Computed values

r²SCAN run on cubic caesium silver bismuth bromide finished: unit-cell volume = 1460 Å³, number of atoms in the cell = 40
r²SCAN run on KTcO(PO4) (Pnma, No. 62) finished: unit-cell volume = 422.7 Å³, number of formula units Z = 4
r2SCAN+U run on MnNpO4(OH)2 (P-1, No. 2) finished: volume of the unit cell = 108.4 Å³, number of atoms in the cell = 10
PET-OMat-S (machine-learned potential) run on NbRu4Mo (P-6m2) finished: cell volume V (Z = 1) = 89.91 Å³
r²SCAN run on Ba3P2O2Se6 (P-3m1) finished: unit cell volume = 365.3 Å³, number of atoms in the cell = 13
GGA-PBEsol run on intermetallic Cu3Ga (Fm-3m, No. 225) finished: unit cell volume = 191.7 Å³, number of atoms in the cell = 16
r2SCAN+U+rVV10 run on silver chromium fluoride AgCrF6 (P-1, No. 2) finished: volume of the conventional unit cell (Z = 1) = 99.12 Å³
revTPSS run on CP2 (Pa-3, No. 205) finished: unit cell volume = 140.1 Å³, number of atoms in the cell = 12, volume per atom = 11.68 Å³
r2SCAN+U run on La2CoGeO6 (R-3, No. 148) finished: volume of the unit cell (hexagonal axes) = 357.9 Å³, number of atoms in the cell = 30
GGA-PBEsol run on scandium gallium aluminum nitride ScGa3Al2N6 (P3m1, No. 156) finished: unit-cell volume (12 atoms) = 138.3 Å³
r²SCAN run on Re4S4Te3Se (R3m) finished: conventional cell volume (hexagonal axes) = 756.9 Å³, number of formula units Z = 3, volume per atom = 21.02 Å³
r²SCAN run on ScHfSn (P4/nmm) finished: cell volume V (6 atoms) = 140.0 Å³
PET-OMat-S (machine-learned potential) run on In3Al2GaN5Sb (Cm, No. 8) finished: cell volume = 398.4 Å³, number of atoms in the cell = 24
vdW-DF3-opt2 run on intermetallic Ti2Ag (I4/mmm, No. 139) finished: volume of the conventional unit cell = 101.1 Å³, number of atoms in the cell = 6, volume per atom = 16.85 Å³
r²SCAN run on NaSrCaInO4 (P2/c) finished: cell volume V (Z = 2) = 220.8 Å³
HSE run on Zr4GaGeC2 (P-6m2) finished: conventional cell volume (8 atoms) = 133.1 Å³